First-principles data

Within r²SCAN+D3, orthorhombic (HF)(NF3) (Cmc21) is found to have a net magnetization of 0.00 μB/atom.
Within r2SCAN, orthorhombic ScVB4 (Cmmm) is found to have a net magnetization of 0.00 μB/atom.
Within r²SCAN+rVV10, triclinic Tl2(IO3)3 (P-1) is found to have a net magnetization of 0.00 μB/atom.
hexagonal Mg2NiSi (P63/mmc) was studied in PBE, where its net magnetization equals 0.00 μB/atom.
monoclinic Cr4O5(OH)3 (Pm) was studied in PBE+U, where its net magnetization equals 0.73 μB/atom.
monoclinic Cs4V3F10 (C2/m) was studied in r²SCAN+U, where its net magnetization equals 0.00 μB/atom.
Within r2SCAN, rock-salt TaC is found to have a net magnetization of 0.00 μB/atom.
Within r²SCAN+rVV10, tetragonal LaRuSi (P4/nmm) is found to have a net magnetization of 0.00 μB/atom.
Within r²SCAN+rVV10, anti-La2O3-type Mg3N2 is found to have a net magnetization of 0.00 μB/atom.
orthorhombic NbRuAs (Pnma) was studied in r2SCAN, where its net magnetization equals 0.00 μB/atom.
Within r²SCAN+rVV10, KPd3Te3 (Immm) is found to have a net magnetization of 0.00 μB/atom.
cubic ZrRhP (F-43m) was studied in r2SCAN, where its net magnetization equals 0.00 μB/atom.
Within r2SCAN, orthorhombic BaNiSi2 (Cmcm) is found to have a net magnetization of 0.00 μB/atom.
Within r2SCAN, NbIr3 (Pm-3m) is found to have a net magnetization of 0.00 μB/atom.
Within r2SCAN, rhombohedral Na2InSbS4 (R-3m) is found to have a net magnetization of 0.00 μB/atom.
Within r²SCAN+U, orthorhombic CaCr2O4 (Cmcm) is found to have a net magnetization of 0.00 μB/atom.